## rhombohedral ordered In0.5Ga0.5Te [#166]
GGA-PBEsol results
formation energy per atom: -0.25 eV atom⁻¹

## infinite-layer SrCuO2
r2SCAN meta-GGA results
formation energy per atom: -1.93 eV atom⁻¹

## Rb(H2SeO3)(HSeO3) [P212121]
B3LYP results
formation energy per atom: -1.04 eV atom⁻¹

## monoclinic SrCaAg [#12]
r2SCAN meta-GGA results
formation energy per atom: -0.17 eV atom⁻¹